DFT-r2SCAN run on BaNi3 in P63/mmc finished: energy above hull (E_hull) = 32 meV per atom, cohesive energy of the solid = 3.98 eV atom⁻¹, N(EF) = 0.87 per eV per atom, bare electronic specific heat coefficient γ = 8.20 mJ/(mol K²), ρ = 6.78 g/cm3
DFT-r2SCAN run on As2 Au1 Sb1 in #12 finished: energy above hull (E_hull) = 34 meV per atom, cohesive energy of the solid = 2.93 eV atom⁻¹, N(EF) = 0.28 per eV per atom, bare electronic specific heat coefficient γ = 2.68 mJ/(mol K²), ρ = 8.63 g/cm3, ΔEf with SOC = -0.005 eV atom⁻¹
DFT-r2SCAN run on Ag1 Ir4 S8 in #12 finished: energy above hull (E_hull) = 0.0 meV per atom, cohesive energy of the solid = 4.71 eV atom⁻¹, N(EF) = 0.32 per eV per atom, bare electronic specific heat coefficient γ = 9.9 mJ/(mol K²), ρ = 8.24 g/cm3, ΔEf with SOC = -0.481 eV atom⁻¹
DFT-r2SCAN run on Ge1 La1 Ni2 P1 in #107 finished: energy above hull (E_hull) = 30 meV per atom, cohesive energy of the solid = 4.99 eV atom⁻¹, N(EF) = 0.48 per eV per atom, bare electronic specific heat coefficient γ = 5.70 mJ/(mol K²), ρ = 7.32 g/cm3
DFT-r2SCAN run on CoPt5 in P4/mmm finished: energy above hull (E_hull) = 34 meV per atom, cohesive energy of the solid = 5.59 eV atom⁻¹, N(EF) = 1.07 per eV per atom, bare electronic specific heat coefficient γ = 15.18 mJ/(mol K²), ρ = 19.51 g/cm3, ΔEf with SOC = -0.057 eV atom⁻¹
DFT-r2SCAN run on Cu1 In1 Sr1 in #12 finished: energy above hull (E_hull) = 74 meV per atom, cohesive energy of the solid = 3.00 eV atom⁻¹, N(EF) = 0.50 per eV per atom, bare electronic specific heat coefficient γ = 3.51 mJ/(mol K²), ρ = 5.76 g/cm3
DFT-r2SCAN run on Cu1 Mn1 Rh2 in #123 finished: energy above hull (E_hull) = 70 meV per atom, cohesive energy of the solid = 4.65 eV atom⁻¹, N(EF) = 1.06 per eV per atom, bare electronic specific heat coefficient γ = 10.00 mJ/(mol K²), ρ = 10.23 g/cm3
DFT-r2SCAN run on Cr2 Fe1 Pd8 in #12 finished: energy above hull (E_hull) = 19 meV per atom, cohesive energy of the solid = 4.18 eV atom⁻¹, N(EF) = 0.79 per eV per atom, bare electronic specific heat coefficient γ = 20.5 mJ/(mol K²), ρ = 10.46 g/cm3
DFT-r2SCAN run on C1 Ge2 Sc1 Y3 in #71 finished: energy above hull (E_hull) = 33 meV per atom, cohesive energy of the solid = 5.43 eV atom⁻¹, N(EF) = 0.07 per eV per atom, bare electronic specific heat coefficient γ = 1.12 mJ/(mol K²), ρ = 4.99 g/cm3
DFT-r2SCAN run on Bi1 O2 Pu1 Y1 in #107 finished: energy above hull (E_hull) = 2 meV per atom, cohesive energy of the solid = 5.83 eV atom⁻¹, N(EF) = 0.53 per eV per atom, bare electronic specific heat coefficient γ = 6.20 mJ/(mol K²), ρ = 9.31 g/cm3, ΔEf with SOC = -2.769 eV atom⁻¹
DFT-r2SCAN run on LaPt2Sn in P63/mmc finished: energy above hull (E_hull) = 55 meV per atom, cohesive energy of the solid = 5.65 eV atom⁻¹, N(EF) = 0.50 per eV per atom, bare electronic specific heat coefficient γ = 4.68 mJ/(mol K²), ρ = 12.13 g/cm3, ΔEf with SOC = -0.973 eV atom⁻¹
DFT-r2SCAN run on Co2 Y2 Zr1 in #127 finished: energy above hull (E_hull) = 155 meV per atom, cohesive energy of the solid = 4.70 eV atom⁻¹, N(EF) = 0.94 per eV per atom, bare electronic specific heat coefficient γ = 11.10 mJ/(mol K²), ρ = 6.24 g/cm3
DFT-r2SCAN run on Pd7P2Te in I4/mmm finished: energy above hull (E_hull) = 67 meV per atom, cohesive energy of the solid = 4.19 eV atom⁻¹, N(EF) = 0.53 per eV per atom, bare electronic specific heat coefficient γ = 12.5 mJ/(mol K²), ρ = 9.74 g/cm3, ΔEf with SOC = -0.408 eV atom⁻¹
DFT-r2SCAN run on Hg2 Sb1 Tl6 in #189 finished: energy above hull (E_hull) = 9 meV per atom, cohesive energy of the solid = 1.80 eV atom⁻¹, N(EF) = 0.26 per eV per atom, bare electronic specific heat coefficient γ = 5.58 mJ/(mol K²), ρ = 10.52 g/cm3, ΔEf with SOC = -0.003 eV atom⁻¹
DFT-r2SCAN run on Fe1 Ga1 V2 in #40 finished: energy above hull (E_hull) = 51 meV per atom, cohesive energy of the solid = 4.39 eV atom⁻¹, N(EF) = 0.48 per eV per atom, bare electronic specific heat coefficient γ = 4.48 mJ/(mol K²), ρ = 7.35 g/cm3
DFT-r2SCAN run on Ag2 Ba1 Sr2 in #127 finished: energy above hull (E_hull) = 29 meV per atom, cohesive energy of the solid = 2.48 eV atom⁻¹, N(EF) = 0.56 per eV per atom, bare electronic specific heat coefficient γ = 6.60 mJ/(mol K²), ρ = 4.86 g/cm3
DFT-r2SCAN run on As2 Hf1 Mn1 in #187 finished: energy above hull (E_hull) = 98 meV per atom, cohesive energy of the solid = 4.57 eV atom⁻¹, N(EF) = 0.48 per eV per atom, bare electronic specific heat coefficient γ = 4.56 mJ/(mol K²), ρ = 8.41 g/cm3, ΔEf with SOC = -0.735 eV atom⁻¹
DFT-r2SCAN run on HfSb2 in P4/nmm finished: energy above hull (E_hull) = 69 meV per atom, cohesive energy of the solid = 4.22 eV atom⁻¹, N(EF) = 0.37 per eV per atom, bare electronic specific heat coefficient γ = 2.64 mJ/(mol K²), ρ = 9.65 g/cm3, ΔEf with SOC = -0.401 eV atom⁻¹
DFT-r2SCAN run on Nb4 Si3 W1 in #140 finished: energy above hull (E_hull) = 0.0 meV per atom, cohesive energy of the solid = 6.60 eV atom⁻¹, N(EF) = 0.64 per eV per atom, bare electronic specific heat coefficient γ = 12.00 mJ/(mol K²), ρ = 8.50 g/cm3, ΔEf with SOC = -0.633 eV atom⁻¹
DFT-r2SCAN run on In9 La2 Y1 in #123 finished: energy above hull (E_hull) = 5 meV per atom, cohesive energy of the solid = 3.37 eV atom⁻¹, N(EF) = 0.48 per eV per atom, bare electronic specific heat coefficient γ = 13.6 mJ/(mol K²), ρ = 7.38 g/cm3
DFT-r2SCAN run on Mg1 Pt2 Sn2 in #12 finished: energy above hull (E_hull) = 232 meV per atom, cohesive energy of the solid = 4.37 eV atom⁻¹, N(EF) = 0.25 per eV per atom, bare electronic specific heat coefficient γ = 3.00 mJ/(mol K²), ρ = 9.86 g/cm3, ΔEf with SOC = -0.417 eV atom⁻¹
DFT-r2SCAN run on B1 Ni6 Y2 in #166 finished: energy above hull (E_hull) = 79 meV per atom, cohesive energy of the solid = 5.06 eV atom⁻¹, N(EF) = 0.37 per eV per atom, bare electronic specific heat coefficient γ = 7.83 mJ/(mol K²), ρ = 7.66 g/cm3
DFT-r2SCAN run on As1 P2 Y4 in #63 finished: energy above hull (E_hull) = 36 meV per atom, cohesive energy of the solid = 5.29 eV atom⁻¹, N(EF) = 0.47 per eV per atom, bare electronic specific heat coefficient γ = 7.84 mJ/(mol K²), ρ = 4.74 g/cm3
DFT-r2SCAN run on Ir2 Ni2 Ru1 in #71 finished: energy above hull (E_hull) = 59 meV per atom, cohesive energy of the solid = 5.94 eV atom⁻¹, N(EF) = 1.21 per eV per atom, bare electronic specific heat coefficient γ = 14.20 mJ/(mol K²), ρ = 15.7 g/cm3, ΔEf with SOC = 0.020 eV atom⁻¹